Calculated properties

Crystal	Space group	Functional	Result
Na3C4S	Immm	r²SCAN	magnetic moment 0.00 μB per formula unit
Mn2NiCuSb2	R3m	r²SCAN	total magnetic moment per formula unit 9.0 μB
Co3Y2	Cmce	GGA-PBE	magnetic moment per formula unit 0.00 μB
CaSc7V7O32S	Fmm2	HSE	magnetic moment 0.00 μB per formula unit